Crystal, Symmetry, Theory, Thermal expansion at 300 K (a) [ppm/K], Thermal expansion at 300 K (b) [ppm/K], Thermal expansion at 300 K (c) [ppm/K], experimental value
Ba2P2TeO9, "P-1, No. 2", r2SCAN, 12.8, 13.9, 10.8, -
Al2Ag2Se3S, "C2, No. 5", r2SCAN, -2.0, 16.0, 9.6, -
Ti4GeSi7, I212121, r2SCAN, 11.1, 7.8, 10.6, -
LaYO3, Ibca, r2SCAN, 7.0, 8.8, 5.7, "LaYO3 (Pnma): linear thermal expansion coefficient = 11.4 10⁻⁶/K (doped with 10 mol% Sr, moist air, dilatometry), linear thermal expansion coefficient = 11.1 10⁻⁶/K (doped with 10 mol% Sr, dry air, dilatometry)"
Mn5Si3-type Y5Si3, -, r2SCAN, 7.2, 7.2, 13.8, -